First-principles data

Crystal & Space group & Theory & Lowest zone-centre optic mode frequency (negative when imaginary) [cm-1] \\
\hline
B$_3$AlP$_3$As & Pmm2 & PET-MAD-S 1.6 (machine-learned potential) & 126.9 \\